Calculated properties

At the GGA-PBE level, BaY$_{4}$In$_{5}$ (space group P4/mmm) shows a unit cell volume (Z = 1) of 288.2 Å³.

According to r2SCAN+D4, C$_{14}$H$_{12}$O$_{8}$S$_{4}$ (space group P$\bar{1}$) has a conventional cell volume (Z = 1) of 422.8 Å³.

According to r²SCAN, Au$_{13}$Ge$_{2}$ (space group P$\bar{1}$) has a volume of the unit cell of 273.3 Å³ and a number of atoms in the cell of 15.

At the rVV10 level, V$_{2}$MoTe$_{6}$ (space group C2/m) shows a volume of the conventional unit cell (18 atoms) of 470.9 Å³.

According to r²SCAN, Mn10PbSi (space group C2/m) has a volume of the unit cell (Z = 2) of 370.5 Å³.

At the r2SCAN+rVV10 level, 1T-zirconium(IV) telluride (space group P$\bar{3}$m1) shows a unit cell volume of 93.24 Å³ and a number of formula units Z of 1.

According to HSE, caesium calcium bromide (space group Cmcm) has a volume of the conventional unit cell (20 atoms) of 741.5 Å³.

According to r²SCAN, Ti$_{2}$CrB$_{6}$ (space group P6/mmm) has a unit cell volume (Z = 1) of 74.52 Å³.

At the r2SCAN+rVV10 level, SbPS (space group P1) shows a unit cell volume (6 atoms) of 158.1 Å³.

According to GGA-PBEsol, CuAgCdSiSe2Te2 (space group C2) has a unit cell volume (16 atoms) of 416.9 Å³ and a volume per atom of 26.06 Å³.

According to PET-OMAD-S (machine-learned potential), half-Heusler TiRhBi has a volume of the conventional unit cell of 237.1 Å³, a number of formula units Z of 4 and a volume per atom of 19.76 Å³.

At the MEAM (force field) level, Pd$_{2}$Al (space group Pnma) shows a unit cell volume of 163.3 Å³ and a number of formula units Z of 4.

At the GGA-PBEsol level, CoNi (space group P$\bar{6}$m2) shows a cell volume V (2 atoms) of 20.77 Å³ and a volume per atom of 10.39 Å³.

According to r2SCAN+D4, Rb$_{4}$Ge(P$_{2}$S$_{6}$)$_{2}$ (space group C2/c) has a volume of the conventional unit cell (84 atoms) of 2300 Å³ and a volume per atom of 27.38 Å³.

According to MS-B86bl, HfTiRu$_{6}$C (space group F$\bar{4}$3m) has a conventional cell volume (Z = 4) of 489.8 Å³ and a volume per atom of 13.60 Å³.

At the PET-OMat-S (machine-learned potential) level, Ta$_{4}$NiIr$_{7}$ (space group C2/m) shows a conventional cell volume (Z = 2) of 366.6 Å³.

According to r2SCAN+D4, Si$_{3}$H$_{3}$(NH$_{2}$)NCl$_{5}$ (space group P1) has a volume of the conventional unit cell (15 atoms) of 297.3 Å³.

At the mBEEF level, YRhPtPd (space group Pmmm) shows a unit cell volume of 66.38 Å³ and a number of formula units Z of 1.

According to SCAN, bismuth orthovanadate (space group Cmcm) has a cell volume V of 383.0 Å³ and a number of atoms in the cell of 24.

According to GGA-PBEsol, Pd$_{7}$BiTe$_{2}$ (space group I4/mmm) has a volume of the unit cell of 369.0 Å³ and a number of atoms in the cell of 20.

According to r²SCAN, HfZr$_{3}$GaSi (space group C2) has a conventional cell volume (12 atoms) of 236.2 Å³.

According to r²SCAN, Ga$_{6}$Al$_{2}$P$_{5}$Sb$_{3}$ (space group R3m) has a conventional cell volume (hexagonal axes) of 1126 Å³ and a number of formula units Z of 3.

At the optPBE-vdW level, BaNb$_{2}$F$_{6}$ (space group P$\bar{3}$1m) shows a conventional cell volume (9 atoms) of 139.8 Å³ and a volume per atom of 15.53 Å³.

According to LDA, Ni$_{3}$CuAl$_{2}$ (space group P3m1) has a volume of the unit cell (Z = 1) of 68.22 Å³.